Sr$_3$Cu$_4$Zn$_4$ [Immm]; r2SCAN meta-GGA; unit cell volume (Z = 2) 469.3 Å³
Mg$_3$HfSn$_4$I$_{18}$ [P3]; HSE06 hybrid DFT; unit cell volume (26 atoms) 1130 Å³
TlCuMn$_2$Te$_3$ [Cmme]; r2SCAN+rVV10; unit cell volume 768.0 Å³; number of atoms in the cell 28
Ba$_4$HfSnZr$_2$O$_{12}$ [P4/mmm]; MACE-MPA-0 (machine-learned potential); unit cell volume (Z = 1) 301.8 Å³